Calculated properties

crystal & space group & system & theory & lowest zone-center optical phonon frequency (negative if imaginary) [1/cm] \\
\hline
N$_{3}$YZr$_{2}$ & I4/mmm, tetragonal & +0.5% (001) biaxial strain & SevenNet-0 (machine-learned potential) & 125.2 \\
AgO$_{2}$Sr & P4/mmm, tetragonal & - & optPBE-vdW & 88.37 \\